Simulation summary

LiBiSe2 (P4mm) by PET-OMAD-S+D3(BJ) (machine-learned potential) -> unit cell volume (Z = 1) 92.41 Å³, volume per atom 23.10 Å³
Sc2HfWO (P4/mmm) by CHGNet 0.3.0 (machine-learned potential) -> unit cell volume (Z = 1) 86.33 Å³
Cs2SnPbCl6 (P4/mmm) by DFT-PBE -> unit cell volume 358.0 Å³, number of atoms in the cell 10, volume per atom 35.80 Å³
TlInCl6 (C2) by r2SCAN+D3(BJ) -> unit cell volume (Z = 2) 434.6 Å³, volume per atom 27.16 Å³
wurtzite InN (P63mc) by AM05 -> unit cell volume 63.52 Å³, number of formula units Z 2
Nb2S2SeTe (P3m1) by PBE+D3(BJ) -> unit cell volume 125.6 Å³, number of formula units Z 1
K4Ge(P2S6)2 (C2/c) by r2SCAN+rVV10 -> unit cell volume 2128 Å³, number of atoms in the cell 84
Mn5As (C2/m) by DFT (r2SCAN) -> unit cell volume 171.2 Å³, number of atoms in the cell 12
Ti2Te5S (Pm) by DFT (LDA) -> unit cell volume 193.7 Å³, number of formula units Z 1
Zn2Ga2Sn (P-3m1) by hybrid DFT (HSE06) (remark: doubtful: it relaxed to a cell whose proportions differ from the given one's by over 8%) -> unit cell volume (5 atoms) 102.4 Å³, volume per atom 20.49 Å³
Al4PAs2Sb (I-42m) by WC -> unit cell volume 385.4 Å³, number of formula units Z 2
Cs4BiCl (P4/mmm) by r2SCAN+rVV10 -> unit cell volume (Z = 1) 328.4 Å³
ZrTeO5 (Amm2) by DFT-PBEsol -> unit cell volume (Z = 2) 202.6 Å³
CaZrSb (P4/nmm) by PET-OMAD-S (machine-learned potential) -> unit cell volume 154.2 Å³, number of formula units Z 2, volume per atom 25.71 Å³
BaSrPtO3 (C2/m) by DFT (r2SCAN) -> unit cell volume 394.7 Å³, number of atoms in the cell 24, volume per atom 16.45 Å³
Tc2PdPtO8 (P-1) by SevenNet-0 (machine-learned potential) -> unit cell volume (Z = 1) 135.7 Å³, volume per atom 11.31 Å³
HgZn3Te4 (Amm2) by CHGNet 0.3.0 (machine-learned potential) -> unit cell volume 499.9 Å³, number of formula units Z 2
BiSb2Te3 (P-3m1) by rev-vdW-DF2 -> unit cell volume (12 atoms) 397.7 Å³
CdSbP (P3m1) by r2SCAN+rVV10 -> unit cell volume 68.60 Å³, number of formula units Z 1, volume per atom 22.87 Å³
AgO (C2/m) by vdW-DF-C09 -> unit cell volume 101.8 Å³, number of formula units Z 4
cubic Laves phase ScCo2 by r2SCAN+rVV10 -> unit cell volume (Z = 8) 324.5 Å³
BaSnF4 (Amm2) by PBEsol+D3 -> unit cell volume (12 atoms) 215.8 Å³
ordered Mo0.5W0.5Rh3Al2 (I4/mmm) by DFT (LDA) -> unit cell volume (24 atoms) 318.8 Å³
NiPd3Si4 (P21/m) by DFT (r2SCAN) -> unit cell volume 225.4 Å³, number of formula units Z 2